{"compound": "CuCoSnSe4", "space_group": "Imma, orthorhombic", "method": "r²SCAN", "cell volume (28 atoms) [Å³]": 584.7, "volume per atom [Å³]": 20.88}
{"compound": "MgZnTiO4", "space_group": "Imma, orthorhombic", "method": "r²SCAN", "cell volume [Å³]": 297.6, "number of formula units Z": 4}
{"compound": "Mo6PtAl", "space_group": "Pm-3, cubic", "method": "r²SCAN", "cell volume [Å³]": 122.9, "number of formula units Z": 1}
{"compound": "Cs2SrMgBr6", "space_group": "Fm-3m", "method": "HSE06", "cell volume (Z = 4) [Å³]": 1465, "volume per atom [Å³]": 36.63}
{"compound": "Ba4Sb2O", "space_group": "I4mm, tetragonal", "method": "HSE06", "cell volume [Å³]": 511.1, "number of formula units Z": 2}
{"compound": "SrIr2", "space_group": "Fd-3m", "method": "r²SCAN", "cell volume (24 atoms) [Å³]": 455.9}
{"compound": "CdPdO3", "space_group": "R-3, rhombohedral", "method": "r2SCAN+rVV10", "cell volume (hexagonal axes) [Å³]": 361.8, "number of formula units Z": 6}
{"compound": "Na4O(SO4)", "space_group": "I-4", "method": "r²SCAN", "cell volume (20 atoms) [Å³]": 290.8, "volume per atom [Å³]": 14.54}
{"compound": "ilmenite-type magnesium metastannate", "space_group": "R-3, rhombohedral", "method": "r²SCAN", "cell volume (hexagonal axes) [Å³]": 338.4, "number of atoms in the cell": 30}
{"compound": "MgPtCu2", "space_group": "P4/mmm", "method": "PBEsol", "cell volume (Z = 1) [Å³]": 53.57, "volume per atom [Å³]": 13.39}
{"compound": "Mg3PN3", "space_group": "P63/mmc", "method": "CAM-B3LYP", "cell volume (14 atoms) [Å³]": 178.4, "volume per atom [Å³]": 12.74}
{"compound": "AuMg4", "space_group": "I4/mmm, tetragonal", "method": "r2SCAN+SOC", "cell volume (10 atoms) [Å³]": 203.7, "volume per atom [Å³]": 20.37}
{"compound": "NbPd2", "space_group": "Cmcm, orthorhombic", "method": "r²SCAN", "cell volume [Å³]": 188.0, "number of formula units Z": 4}
{"compound": "TaTiW2", "space_group": "F-43m", "method": "SevenNet-0 (machine-learned potential)", "cell volume [Å³]": 265.8, "number of formula units Z": 4}
{"compound": "RuRhCo2", "space_group": "C2/m, monoclinic", "method": "PET-OMat-S (machine-learned potential)", "cell volume (Z = 2) [Å³]": 100.1, "volume per atom [Å³]": 12.51}
{"compound": "YScNi4Ga2", "space_group": "P-6m2, hexagonal", "method": "AM05", "cell volume (8 atoms) [Å³]": 119.3, "volume per atom [Å³]": 14.91}
{"compound": "tetragonal diplatinum silicide", "method": "PET-OMat (a learned potential that was trained on PBE), at its own relaxed structure and not DFT's", "cell volume (6 atoms) [Å³]": 94.44, "volume per atom [Å³]": 15.74}
{"compound": "Sc2Se3", "space_group": "P21/m", "method": "r²SCAN", "cell volume (Z = 2) [Å³]": 247.6}
{"compound": "Ti4Ru", "space_group": "R-3m, rhombohedral", "method": "HISS", "cell volume (hexagonal axes) [Å³]": 236.8, "number of formula units Z": 3}
{"compound": "AuCrF3", "space_group": "P1", "method": "r2SCAN+U", "cell volume [Å³]": 981.8, "number of formula units Z": 15}
{"compound": "A7 antimony", "method": "optB88-vdW", "cell volume (hexagonal axes) [Å³]": 192.5, "number of atoms in the cell": 6}
{"compound": "α-titanium", "space_group": "P63/mmc, hexagonal", "method": "PBEsol", "cell volume (2 atoms) [Å³]": 33.44}
{"compound": "lead magnesium niobate", "space_group": "Cm, monoclinic", "method": "r²SCAN", "cell volume [Å³]": 406.2, "number of atoms in the cell": 30, "volume per atom [Å³]": 13.54}
{"compound": "ZrAuCu", "space_group": "P-6m2, hexagonal", "method": "r²SCAN", "cell volume (Z = 1) [Å³]": 50.82}
{"compound": "calcite-type zinc carbonate", "method": "PBEsol", "cell volume (hexagonal axes, 30 atoms) [Å³]": 280.1, "volume per atom [Å³]": 9.337}
{"compound": "CaZnAsF", "space_group": "P4/nmm, tetragonal", "method": "PET-OMAD-S (machine-learned potential)", "cell volume [Å³]": 135.2, "number of formula units Z": 2}
{"compound": "Ca2Co2O5", "space_group": "Pbcm", "method": "r2SCAN+U", "cell volume (Z = 8) [Å³]": 855.4}
{"compound": "SnGeSi2O8", "space_group": "Pm, monoclinic", "method": "PBE", "cell volume [Å³]": 114.4, "number of formula units Z": 1}
{"compound": "GeSiSe4", "space_group": "I222, orthorhombic", "method": "r2SCAN+rVV10", "cell volume (12 atoms) [Å³]": 342.4}
{"compound": "VW3CN3", "space_group": "Pmm2, orthorhombic", "method": "r²SCAN", "cell volume (8 atoms) [Å³]": 78.77, "volume per atom [Å³]": 9.847}
{"compound": "SrCa2SnS4", "space_group": "P2/m, monoclinic", "method": "PBEsol", "cell volume [Å³]": 191.7, "number of formula units Z": 1, "volume per atom [Å³]": 23.96}
{"compound": "Sr2Ir4InGe3", "space_group": "P-4m2, tetragonal", "method": "HSE06", "cell volume (Z = 1) [Å³]": 193.8, "volume per atom [Å³]": 19.38}